DFT results

formula & space group & theory & magnetic moment [μB per atom] \\
\hline
tetragonal Ti$_{2}$Mn$_{2}$IrPtAl$_{2}$ & P$\bar{4}$m2, tetragonal & DFT-r2SCAN & 0.00 \\
monoclinic Ni$_{4}$Co$_{2}$PdSe$_{12}$ & C2/m, monoclinic & r2SCAN+rVV10 & 0.00 \\